crystal	symmetry	case	theory	remark	result
RbTlNiCl6	No. 149	-	r2SCAN+U+rVV10	-	magnetization 0.089 T
V2O3(SeO4)2	No. 15	missing vanadium atom, in equilibrium with the host's decomposition products	r2SCAN with HSE06 band edges	-	ΔEf(q = +2) with the Fermi energy at the VBM 0.60 eV; ΔEf(q = 0) with the Fermi energy at the VBM 2.93 eV; ΔEf(q = -2) with the Fermi energy at the VBM 7.05 eV; ΔEf(q = -3) with the Fermi energy at the VBM 11.65 eV
DyIr2Si2	No. 129	-	DFT (r2SCAN)	-	imaginary part of the dielectric constant due to interband transitions at 0.5 eV 41; imaginary part of the dielectric constant due to interband transitions at 0.75 eV 32; imaginary part of the dielectric constant due to interband transitions at 1 eV 38; imaginary part of the dielectric constant due to interband transitions at 1.25 eV 28; imaginary part of the dielectric constant due to interband transitions at 1.5 eV 17; imaginary part of the dielectric constant due to interband transitions at 2 eV 16
FeSi4P4	No. 1	-	r2SCAN shifted to the HSE06 gap	-	589 nm refractive index for polarization 23° off the c-axis 4.02; RI (λ = 589 nm, close to the ac-plane normal) 4.10; n (λ = 589 nm, E at 45° to a) 4.26
Al (111)/Ta2Ni (101) interface, lattice match 3	-	-	r2SCAN+rVV10	-	interfacial work of separation 4.27 J/m2; shortest interfacial contact distance 2.29 angstrom; contact potential -0.306 eV
Y2Ni2Al3	No. 12	-	DFT (r2SCAN)	metallic, and in good metals electrons carry most of the heat	B/G 1.82; speed of sound (longitudinal) 5.84 km/s; shear sound velocity 3.29 km/s; mean sound speed 3.66 km/s; TD 416 K; lower limit of lattice thermal conductivity 1.0 W/mK
Sr2PtAgN	No. 123	-	DFT (r2SCAN)	-	N(EF) 0.33 per eV per atom
LaZn9Al2	No. 141	-	DFT (r2SCAN)	-	Re εr at 633 nm wavelength -15; Im(ε) at 633 nm 35